Simulation summary

orthorhombic TiWO$_5$ [Amm2] by DFT (PBEsol) → unit cell volume 181.2 Å³, number of atoms in the cell 14
tetragonal BaSrCa$_2$Bi$_2$O [I4mm] by vdW-DF3-opt2 → unit cell volume 414.6 Å³, number of formula units Z 2
monoclinic Zn$_2$Hg$_2$TeSe$_3$ [Cm] by HSE06 hybrid DFT → volume of the unit cell 443.0 Å³, number of formula units Z 2
diaspore-type HScO$_2$ by PET-OMAD-S+D3(BJ) (machine-learned potential) → unit cell volume (16 atoms) 150.7 Å³
tetragonal Sr$_4$As$_2$Se [I$\bar{4}$2d] by r2SCAN meta-GGA → unit cell volume 843.9 Å³, number of formula units Z 4, volume per atom 30.14 Å³
tetragonal W$_5$TaAl$_2$ [P$\bar{4}$m2] by r2SCAN+SOC → cell volume V 125.2 Å³, number of formula units Z 1, volume per atom 15.65 Å³
triclinic Na$_2$Li$_5$F$_7$ [P$\bar{1}$] by r2SCAN+rVV10 → unit cell volume 537.0 Å³, number of formula units Z 4
tetragonal Rb$_3$SbO$_2$Cl$_4$ [P4/mbm] by r2SCAN+rVV10 → unit-cell volume 474.0 Å³, number of atoms in the cell 20
La2PtAl3 [R-3m] by HSEsol → conventional cell volume (hexagonal axes) 372.4 Å³, number of atoms in the cell 18, volume per atom 20.69 Å³
trigonal BaYPd$_2$Ga$_2$ [P$\bar{3}$m1] by DFT (PBEsol) → conventional cell volume 135.6 Å³, number of formula units Z 1
monoclinic Pb$_3$S$_2$Br$_2$ [C2/m] by optB86b-vdW → unit cell volume (Z = 2) 443.1 Å³, volume per atom 31.65 Å³
PdInO2 [R-3m] by r2SCAN meta-GGA → unit cell volume (hexagonal axes, Z = 3) 167.9 Å³, volume per atom 13.99 Å³
monoclinic Y$_{10}$PN [P2/m] by r2SCAN meta-GGA → volume of the conventional unit cell (Z = 1) 351.2 Å³
monoclinic In$_2$PSb [Cm] by HISS → cell volume (16 atoms) 470.8 Å³
LaTa4N6 [Cmcm] by r2SCAN meta-GGA → cell volume 516.6 Å³, number of formula units Z 4, volume per atom 11.74 Å³
monoclinic Ti$_2$CuSi$_2$ [C2/m] by r2SCAN meta-GGA → volume of the unit cell 283.0 Å³, number of atoms in the cell 20, volume per atom 14.15 Å³
Co2NiGe3 [C2/m] by BEEF-vdW → unit cell volume (Z = 2) 158.2 Å³
monoclinic TiIr$_3$Si$_3$Ge [Pm] by SevenNet-0 (machine-learned potential) (remark: doubtful: it relaxed to a cell whose proportions differ from the given one's by over 8%) → unit cell volume 120.9 Å³, number of atoms in the cell 8
monoclinic WTeS [C2/m] by PBE+D3(BJ) → volume of the unit cell 502.9 Å³, number of atoms in the cell 24
tetragonal LaAlGe [P4/nmm] by DFT (PBEsol) → unit-cell volume (6 atoms) 133.8 Å³
orthorhombic Mg$_2$Rh$_3$Zn [Cmmm] by r2SCAN meta-GGA → cell volume (Z = 2) 170.5 Å³
PtWSe4 [P3m1] by GFN1-xTB (tight binding) → conventional cell volume 108.8 Å³, number of formula units Z 1
orthorhombic LiNH$_2$ [Pnma] by r2SCAN+D3 → unit cell volume (16 atoms) 130.9 Å³
TiIr4Cu [F-43m] by MACE-MPA-0 (machine-learned potential) → unit-cell volume (Z = 4) 375.9 Å³